First-principles data

## HfSiGe2O8 in P2/m
r²SCAN results
mean distance from the Si site to its 6 nearest neighbours: 1.826 Å